First-principles data

r2SCAN meta-GGA run on AlLi2Se4Tl [I-4, no. 82] finished: conventional cell volume (16 atoms) = 403.5 Å³
GGA-PBEsol run on CaMoO6Pb2 [Fm-3m, no. 225] finished: volume of the unit cell = 558.5 Å³, number of formula units Z = 4, volume per atom = 13.96 Å³
r²SCAN+U run on AsFeGe2O8 [Immm, no. 71] finished: unit cell volume (24 atoms) = 230.4 Å³, volume per atom = 9.600 Å³
r2SCAN meta-GGA run on Ba2LiNTe [P4/mmm, no. 123] finished: conventional cell volume = 138.3 Å³, number of atoms in the cell = 5
r2SCAN meta-GGA run on LaScYZn [P4mm, no. 99] finished: unit cell volume (Z = 1) = 106.5 Å³, volume per atom = 26.62 Å³
vdW-DF3-opt1 run on AuBa4Rh2Zn [P-6m2, no. 187] finished: unit-cell volume = 287.8 Å³, number of formula units Z = 1
r2SCAN meta-GGA run on HgZn3Se2Te2 [Pmm2] finished: cell volume = 216.1 Å³, number of atoms in the cell = 8
BEEF-vdW run on Bi2Ca [Cmcm, no. 63] finished: volume of the unit cell = 391.7 Å³, number of formula units Z = 4, volume per atom = 32.64 Å³
HSE06+D3 run on orthorhombic CaO3Ti [Pnma, no. 62] finished: volume of the unit cell = 215.8 Å³, number of atoms in the cell = 20
GGA-PBEsol run on Ba6KRb [P-6m2, no. 187] finished: unit-cell volume = 503.5 Å³, number of formula units Z = 1, volume per atom = 62.94 Å³
GGA-PBEsol run on Al4InSb5 [Imm2, no. 44] finished: conventional cell volume (20 atoms) = 603.2 Å³
r2SCAN meta-GGA run on CrTe2Tl [P-3m1, no. 164] finished: unit cell volume (4 atoms) = 116.4 Å³
r2SCAN meta-GGA run on Hg5SeTe4 [R3m] finished: unit cell volume (hexagonal axes) = 1029 Å³, number of atoms in the cell = 30
r²SCAN+rVV10 run on As5Ge3Sc [P3m1, no. 156] finished: volume of the unit cell = 1652 Å³, number of formula units Z = 8
GGA-PBEsol run on Br3Rb2Tl [Immm, no. 71] finished: cell volume (Z = 2) = 459.3 Å³
SevenNet-0 (machine-learned potential) run on CoRhTaZn [I-4m2, no. 119] finished: cell volume = 112.5 Å³, number of formula units Z = 2
MACE-MPA-0 (machine-learned potential) run on Cu2In3La [P6/mmm, no. 191] finished: volume of the unit cell (6 atoms) = 132.0 Å³, volume per atom = 22.00 Å³
r2SCAN meta-GGA run on AgCu2GaS4 [Pmn21, no. 31] finished: volume of the conventional unit cell (16 atoms) = 307.9 Å³
r²SCAN+rVV10 run on As4Fe3 [C2/m, no. 12] finished: unit-cell volume (14 atoms) = 204.8 Å³
SevenNet-0 (machine-learned potential) run on TiNbCu2 [P-6m2] finished: cell volume V (Z = 1) = 60.48 Å³, volume per atom = 15.12 Å³
GGA-PBEsol run on IrRu3 [P63/mmc] finished: volume of the unit cell (Z = 2) = 107.9 Å³
r2SCAN meta-GGA run on Nb3Ta4W [P4/mmm, no. 123] finished: unit-cell volume (8 atoms) = 141.7 Å³
SevenNet-l3i5 (machine-learned potential) run on Co3GaMn3Pb [P4mm, no. 99] finished: unit cell volume (8 atoms) = 106.1 Å³, volume per atom = 13.26 Å³
r2SCAN meta-GGA run on LiScRhBi [F-43m] finished: volume of the conventional unit cell = 279.5 Å³, number of atoms in the cell = 16
MACE-MPA-0 (machine-learned potential) run on AlGa2InO6 [P-3m1, no. 164] finished: cell volume V (10 atoms) = 110.2 Å³
r2SCAN meta-GGA run on Pb6S3SeTe2 [C2, no. 5] finished: volume of the conventional unit cell = 717.3 Å³, number of atoms in the cell = 24
HSE06 hybrid DFT run on Mn2O4V [C2/m, no. 12] (remark: not the ground state) finished: unit-cell volume (Z = 2) = 168.8 Å³, volume per atom = 12.06 Å³
GGA-PBE run on In4NdNi [Cmcm, no. 63] finished: volume of the unit cell (Z = 4) = 550.8 Å³
r2SCAN meta-GGA run on AuCuHf2In2 [P-4m2, no. 115] finished: unit-cell volume = 125.3 Å³, number of formula units Z = 1, volume per atom = 20.88 Å³
r2SCAN meta-GGA run on GaPbV4 [P4/mmm, no. 123] finished: conventional cell volume (6 atoms) = 90.80 Å³
revTPSS run on Pd [Fm-3m, no. 225] finished: unit cell volume = 58.31 Å³, number of atoms in the cell = 4
optB86b-vdW run on CdIrLi2 [F-43m, no. 216] finished: unit cell volume = 248.3 Å³, number of formula units Z = 4, volume per atom = 15.52 Å³